DFT results

| Crystal | Symmetry | Theory | Result |
|---|---|---|---|
| Ca₂LaRuO₆ | Pc, monoclinic | hybrid DFT (HSE06) | phonon mean free path at 50% cumulative lattice thermal conductivity at 300 K (BTE, HSE06) 27.1 nm; fractional four-phonon scattering rate Γ4/Γ_tot of heat-carrying phonons at 300 K from the HSE06 Boltzmann transport equation (BTE) 11.7 % |
| CuGeAsSe | R3m, rhombohedral | hybrid DFT (HSE06) | phonon mean free path at 50% cumulative lattice thermal conductivity at 300 K (BTE, HSE06) 143.5 nm; fractional four-phonon scattering rate Γ4/Γ_tot of heat-carrying phonons at 300 K from the HSE06 Boltzmann transport equation (BTE) 13.4 % |
| CaMn₄O₈ | P-1, triclinic | hybrid DFT (HSE06) | phonon mean free path at 50% cumulative lattice thermal conductivity at 300 K (BTE, HSE06) 31.7 nm; fractional four-phonon scattering rate Γ4/Γ_tot of heat-carrying phonons at 300 K from the HSE06 Boltzmann transport equation (BTE) 3.8 %; bulk-normalised phonon thermal conductivity κph/κph,bulk at grain size d = 50 nm and T = 300 K (HSE06) 59.3 % |